Tl$_{3}$Cu$_{2}$ZnF$_{9}$ (P$\bar{3}$m1) was studied in HSE, where its computed bandgap equals 2.5 eV.